Calculated properties

When tetragonal Be11Cd3Te14 (P-4m2, no. 115) (temperature: 300) is calculated with r²SCAN+rVV10, the phonon thermal conductivity κ_ph in the direction where it is highest, from the Boltzmann equation with r2SCAN at 300 K is 13.13 W/m·K, the r2SCAN-BTE orientationally averaged lattice thermal conductivity at 300 K in the isotopically pure limit is 11.96 W/m·K, the four-phonon contribution to the total scattering rate of heat-carrying phonons at 300 K (BTE, r2SCAN) is 11.0 %, the phonon mean free path at 50% cumulative lattice thermal conductivity at 300 K (BTE, r2SCAN) is 55.6 nm, the aa component of the lattice thermal conductivity tensor at 300 K (BTE with r2SCAN force constants) is 13.13 W/m·K and the κ_ph(300 K) parallel to b from the Peierls–Boltzmann equation at the r²SCAN level is 13.13 W/m·K.